Calculated properties

When BaIn2Se2S2 (space group Cccm, orthorhombic) is calculated with r2SCAN+rVV10, the atomic volume is 30 Å³ per atom.
We ran SevenNet-0+D3(BJ) (machine-learned potential) on Ga3AlP4 (space group Cm, monoclinic) and found that its atomic volume is 20 Å³ per atom.
When Pu6VO12 (space group R-3) is calculated with r2SCAN, the atomic volume is 14 Å³ per atom.
When Eu2Zn4SiGe3 (space group Amm2) is calculated with PBEsol, the atomic volume is 18 Å³ per atom.